DFT results

Crystal & Symmetry & System & Functional & Intrinsic (phonon-limited) resistivity ρ at 300 K [μΩ·cm] & r2SCAN electron-phonon resistivity at 300 K in the lowest-resistivity direction, including any SOC correction [μΩ·cm] & ρ_max/ρ_min over directions (r2SCAN, SOC-corrected where applicable) & Electronic mean free path ℓ at T = 300 K from r²SCAN, with any spin–orbit coupling correction included [nm] & Drude relaxation time at 300 K (r2SCAN, with any spin-orbit correction) [fs] & r2SCAN resistivity of a square wire of width 8 nm at 300 K, including any spin-orbit correction [μΩ·cm] & measured \\
\hline
AlB2-type tantalum diboride & P6/mmm & spin-orbit: if heavy & the Boltzmann equation for a metal (on r²SCAN's electron-phonon coupling, with PBEsol's spin-orbit correction) & 12.86 & 12.50 & 1.04 & 5.3 & 4.6 & 19.4 & resistivity 37.4 μΩ cm (293 K) \\